Computed values

| compound | space group | system | method | remark | Sommerfeld coefficient γ [mJ/(mol K²)] |
|---|---|---|---|---|---|
| CoNi3Pt4 | I4/mmm, no. 139 | - | PBEsol+DMFT | - | 73.152 |
| HfN4Ti2V | R3m, no. 160 | (0001)-plane biaxial strain: -3% | PBEsol+DMFT | - | 17.536 |
| GeN2PTi4 | P-6m2, no. 187 | - | PBEsol+DMFT | - | 8.056 |
| FPRuSr | P4/nmm, no. 129 | - | PBEsol+DMFT | - | 3.328 |
| CuHf5Mn4 | P4/mmm, no. 123 | ε = +2.4% along [110], all other strain components zero | PBEsol+DMFT | - | 45.72 |
| In3IrPdTi3 | P-6, no. 174 | - | PBEsol+DMFT | - | 19.128 |
| CHfMo | Fmmm, no. 69 | - | PBEsol+DMFT | - | 3.804 |
| B4Nb3Ti | Cm, no. 8 | - | PBEsol+DMFT | - | 5.496 |
| Ni4Pt5 | C2/m, no. 12 | - | PBEsol+DMFT | - | 64.188 |
| Al3NiPt4 | I4/mmm, no. 139 | - | PBEsol+DMFT | - | 13.728 |
| Pd2Si3 | P6_3/mmc, no. 194 | ε = +2.4% along [0001], all other strain components zero | PBEsol+DMFT | - | 3.570 |
| Mn2AlB2 MAB phase | Cmmm | +2% uniaxial strain along [100], other dimensions held | PBEsol+DMFT | - | 19.745 |
| Nb2Tl | I4/mmm, no. 139 | - | PBEsol+DMFT | - | 5.835 |
| Mn5Si | P4/mmm, no. 123 | - | PBEsol+DMFT | - | 54.720 |
| HfZrMoNi | P4mm | - | PBEsol+DMFT | - | 9.772 |
| NaLaNiCuAs2 | P3m1 | 1 + 1 superlattice | PBEsol+DMFT | - | 10.848 |
| Ti4CoRh | P4/mmm | - | PBEsol+DMFT | - | 12.180 |
| IrRhTaZn | I-4m2, no. 119 | - | PBEsol+DMFT | - | 2.752 |
| ScNiO3 | Pnma | - | PBEsol+DMFT | - | 13.330 |
| CoRh4(110) slab | I4/m, no. 87 | 8.3 Å thick layer | PBEsol+DMFT | - | 49.405 |
| CoFe4Sn4 | I4/m, no. 87 | - | PBEsol+DMFT | - | 185.76 |
| Pt2S10SnV2 | Cm, no. 8 | in the V2SnPt2Se10 lattice | PBEsol+DMFT | - | 125.33 |
| MnFeS2 | P-4m2 | -1% biaxial strain in the (001) plane | PBEsol+DMFT | not the ground state | 41.64 |
| CLaNb2Si2 | P4/mmm, no. 123 | - | PBEsol+DMFT | - | 7.926 |